Calculated properties

Na4Sn2Se3STe2 in P1 was studied in r2SCAN meta-GGA, where its unit-cell volume equals 408.5 Å³ and its number of formula units Z equals 1.
Within r²SCAN+rVV10, CsTl₃Bi₂ in #65 is found to have a volume of the unit cell of 445.8 Å³ and a number of atoms in the cell of 12.
tetragonal SiS2 in I-42d was studied in WC, where its cell volume V (12 atoms) equals 258.4 Å³.
η-AuSn₄ in #68 was studied in BEEF-vdW, where its conventional cell volume (Z = 4) equals 547.0 Å³.
HfTi₂As in #86 was studied in DFT (PBEsol), where its unit-cell volume equals 549.4 Å³ and its number of atoms in the cell equals 32.
Within DFT (PBEsol), MgRuIrGe in #216 is found to have a volume of the conventional unit cell of 220.3 Å³, a number of formula units Z of 4 and a volume per atom of 13.77 Å³.
Within SOGGA, LiBiSe in #11 is found to have a unit-cell volume (Z = 2) of 152.5 Å³.
AlW₄ in #87 was studied in SevenNet-l3i5 (machine-learned potential), where its cell volume V (10 atoms) equals 160.2 Å³ and its volume per atom equals 16.02 Å³.
Within HSEsol, MoSi2-type OsAl₂ is found to have a conventional cell volume (6 atoms) of 81.18 Å³.
MgCd₃SeSTe₂ in #6 was studied in HSE06 hybrid DFT, where its unit cell volume equals 244.0 Å³, its number of atoms in the cell equals 8 and its volume per atom equals 30.51 Å³.
Al₃ScO₆ in #148 was studied in DFT (PBEsol), where its cell volume V (hexagonal axes) equals 580.5 Å³ and its number of formula units Z equals 6.
Within PBE+D3(BJ), PbSiSb2 in R3m is found to have a unit cell volume (hexagonal axes, Z = 3) of 417.5 Å³.
Within DFT (PBE), TiCoPtAl in Pmmm is found to have a unit cell volume (Z = 1) of 55.83 Å³.
Within r2SCAN meta-GGA, Nb8Rh23Ir in P4/mmm is found to have a unit cell volume (Z = 1) of 462.7 Å³.
SrMgAl₃Si in #156 was studied in PET-MAD-S 1.6 (machine-learned potential), where its unit cell volume (6 atoms) equals 128.8 Å³.
Within r2SCAN meta-GGA, neptunium diboride (NpB₂) in #191 is found to have a cell volume V (3 atoms) of 34.71 Å³.